Computed values

crystal & space group & theory & result \\
\hline
Mn14FeGa & Cmmm & r2SCAN & on-site magnetic moment m_Fe 2.00 Bohr magnetons; on-site magnetic moment m_Ga -0.11 Bohr magnetons \\
monoclinic Na₃AgU₂S₆ & C2/m, monoclinic & r2SCAN & on-site magnetic moment m_U 1.93 Bohr magnetons \\
La2YGa & Cmcm & r2SCAN & on-site magnetic moment m_La 0.12 Bohr magnetons \\
monoclinic Cs₂KPuCl₆ & P2₁/c, monoclinic & r2SCAN+U & on-site magnetic moment m_Pu 4.71 Bohr magnetons \\
cubic NbCrRuZn & F-43m, cubic & r2SCAN & on-site magnetic moment m_Nb -0.31 Bohr magnetons; on-site magnetic moment m_Cr 3.02 Bohr magnetons; on-site magnetic moment m_Ru 0.16 Bohr magnetons \\
cubic Sc₃MgC & Pm-3m, cubic & r2SCAN & on-site magnetic moment m_Sc 0.10 Bohr magnetons; on-site magnetic moment m_Mg 0.15 Bohr magnetons; on-site magnetic moment m_C -0.04 Bohr magnetons \\
triclinic NaCeCl₄ & P-1, triclinic & r2SCAN+U & on-site magnetic moment m_Ce 0.98 Bohr magnetons \\
rhombohedral K₂BaZn₃F₁₂ & R-3m, rhombohedral & r2SCAN & on-site magnetic moment m_Zn 0.22 Bohr magnetons \\
CeMgPt & P-62m & r2SCAN & on-site magnetic moment m_Ce 1.00 Bohr magnetons \\
ZrCo12B6 & R-3m & r2SCAN & on-site magnetic moment m_Zr -0.21 Bohr magnetons; on-site magnetic moment m_B -0.06 Bohr magnetons \\
orthorhombic manganese(III) phosphate & Pnma, orthorhombic & r2SCAN+U & on-site magnetic moment m_Mn 3.31 Bohr magnetons \\
CrFePd14 & P4/mmm & r2SCAN & on-site magnetic moment m_Cr -3.28 Bohr magnetons; on-site magnetic moment m_Fe 3.60 Bohr magnetons \\
monoclinic Rb₂PbPuBr₈ & P2/m, monoclinic & r2SCAN+rVV10 & on-site magnetic moment m_Pu 4.04 Bohr magnetons \\
monoclinic Tl₃UNp₂Te₆ & C2/m, monoclinic & r2SCAN+rVV10 & on-site magnetic moment m_U 2.73 Bohr magnetons; on-site magnetic moment m_Np 3.87 Bohr magnetons \\
monoclinic Rb₃CePu₂Se₆ & C2/m, monoclinic & r2SCAN+rVV10 & on-site magnetic moment m_Ce 1.03 Bohr magnetons; on-site magnetic moment m_Pu 4.83 Bohr magnetons \\
tetragonal Fe₂Zn & I4/mmm, tetragonal & r2SCAN & on-site magnetic moment m_Fe 2.74 Bohr magnetons; on-site magnetic moment m_Zn -0.09 Bohr magnetons \\
cubic V₂CrRu & Fm-3m, cubic & r2SCAN & on-site magnetic moment m_V 1.04 Bohr magnetons; on-site magnetic moment m_Cr -1.76 Bohr magnetons; on-site magnetic moment m_Ru -0.46 Bohr magnetons \\
TlSrMoF6 & P-31c & r2SCAN+U & on-site magnetic moment m_Mo 1.76 Bohr magnetons; on-site magnetic moment m_F 0.03 Bohr magnetons \\
tetragonal MgNiPt₂ & P4/mmm, tetragonal & r2SCAN & on-site magnetic moment m_Ni 0.90 Bohr magnetons; on-site magnetic moment m_Pt 0.20 Bohr magnetons \\
ZnCrN2 & I-42d & r2SCAN & on-site magnetic moment m_Cr 1.69 Bohr magnetons; on-site magnetic moment m_N -0.08 Bohr magnetons \\
monoclinic NaNpTiO₅ & C2/c, monoclinic & r2SCAN & on-site magnetic moment m_Np 1.79 Bohr magnetons \\
monoclinic Sc₂VCo₂ & C2/c, monoclinic & r2SCAN & on-site magnetic moment m_Sc -0.06 Bohr magnetons; on-site magnetic moment m_V -0.65 Bohr magnetons; on-site magnetic moment m_Co 0.59 Bohr magnetons \\
tetragonal Rb₃AmF₈ & I4/mmm, tetragonal & r2SCAN & on-site magnetic moment m_Am 3.81 Bohr magnetons \\
LiNiScF6 & P42nm & r2SCAN+U & on-site magnetic moment m_Ni 1.76 Bohr magnetons \\